Compound & Symmetry & Functional & Result \\
\hline
Pd5Pt6Zn & Immm, no. 71 & r²SCAN & C44 66.5 GPa; C55 99.7 GPa; C66 70.8 GPa \\
wurtz-stannite AgCd2GaSe4 & - & r²SCAN+rVV10 and r²SCAN & C11 77.0 GPa; C12 48.3 GPa; C13 41.9 GPa; C22 76.9 GPa; C23 42.1 GPa; C33 91.2 GPa \\
CuAgZn5 & P4/mmm, no. 123 & r²SCAN & C11 152 GPa; C12 49.0 GPa; C13 87.0 GPa; C33 132 GPa; C44 59.2 GPa; C66 18.1 GPa \\
Ag2Cr2RhS6 & C2/m, no. 12 & r²SCAN & C46 0.7 GPa \\
Hf2GaC & P63/mmc & r²SCAN & C11 315 GPa; C12 74.3 GPa; C13 76.8 GPa; C33 269 GPa; C44 104 GPa \\
TiCo4Ga3 & I4/mmm, no. 139 & r²SCAN & C11 330 GPa; C12 73.7 GPa; C13 123 GPa; C33 299 GPa; C44 122 GPa; C66 65.7 GPa \\
Cs2Tb6N2Te7 & C2/m, no. 12 & r²SCAN+rVV10 & C46 0.7 GPa \\
TaAgAl2 & P4/mmm, no. 123 & r²SCAN & C11 241 GPa; C12 109 GPa; C13 99.1 GPa; C33 225 GPa; C44 79.1 GPa; C66 108 GPa \\
Mg4RhIrGe2 & P-6m2, no. 187 & r²SCAN & C11 225 GPa; C12 111 GPa; C13 45.7 GPa; C33 135 GPa; C44 61.3 GPa \\
LaCoAuGe2 & I-4m2 & r²SCAN & C11 175 GPa; C12 51.7 GPa; C13 76.9 GPa; C33 173 GPa; C44 71.9 GPa; C66 51.4 GPa \\
C17H9Cl2NO3Pb & P-1, no. 2 & r²SCAN+rVV10 & C44 11.1 GPa; C55 5.8 GPa; C66 5.5 GPa; C14 2.1 GPa; C15 -1.1 GPa; C16 0.2 GPa \\
cobaltous arsenate & P21/c, no. 14 & r²SCAN+U & C44 60.2 GPa; C55 54.6 GPa; C66 55.7 GPa; C15 -11.9 GPa; C25 -7.1 GPa; C35 -3.1 GPa \\
BiIn3Te4 & Immm & r²SCAN+rVV10 & C11 80.3 GPa; C12 36.4 GPa; C13 32.2 GPa; C22 74.4 GPa; C23 28.0 GPa; C33 74.7 GPa \\
Sr2Cu3AgAs4 & P-4m2, no. 115 & r²SCAN & C11 110 GPa; C12 58.8 GPa; C13 64.8 GPa; C33 116 GPa; C44 43.5 GPa; C66 27.0 GPa \\
Y3AuO6 & P-1 & r²SCAN & C44 66.5 GPa; C55 83.2 GPa; C66 57.8 GPa; C14 6.3 GPa; C15 -9.7 GPa; C16 -3.9 GPa \\
Ba2InGaS5 & Cmc21, no. 36 & r²SCAN+rVV10 and r²SCAN & C11 93.6 GPa; C12 39.5 GPa; C13 28.6 GPa; C22 55.2 GPa; C23 45.0 GPa; C33 63.7 GPa \\
C6H8Cu2I2N2 & P-1, no. 2 & r²SCAN+rVV10 & C24 4.1 GPa; C25 2.2 GPa; C26 -1.0 GPa; C34 2.1 GPa; C35 10.8 GPa; C36 -0.2 GPa \\
vanadium monoboride & Pnma, no. 62 & r²SCAN & C11 553 GPa; C12 150 GPa; C13 139 GPa; C22 641 GPa; C23 87.8 GPa; C33 636 GPa \\
MnNi3Ga & C2/c, no. 15 & r²SCAN & C11 310 GPa; C12 138 GPa; C13 76.3 GPa; C22 270 GPa; C23 120 GPa; C33 324 GPa \\
TlAuCl3 & C2/m, no. 12 & r²SCAN+rVV10 & C44 3.2 GPa; C55 11.4 GPa; C66 1.5 GPa; C15 7.9 GPa; C25 2.5 GPa; C35 -5.4 GPa \\
Ag6V2O5(AsO4)2 & C2/c, no. 15 & r²SCAN & C11 124 GPa; C12 63.9 GPa; C13 75.8 GPa; C22 84.3 GPa; C23 68.2 GPa; C33 141 GPa \\
EuNi2As2 & I4/mmm & r²SCAN & C11 186 GPa; C12 33.2 GPa; C13 62.3 GPa; C33 109 GPa; C44 57.2 GPa; C66 34.7 GPa \\
NiMn3(PO4)4 & Pm, no. 6 & r²SCAN+U & C44 53.3 GPa; C55 57.9 GPa; C66 41.6 GPa; C15 -0.4 GPa; C25 -2.2 GPa; C35 -6.3 GPa \\
CuMnGaO4 & P4122, no. 91 & r²SCAN+U & C11 276 GPa; C12 110 GPa; C13 148 GPa; C33 239 GPa; C44 82.3 GPa; C66 47.8 GPa \\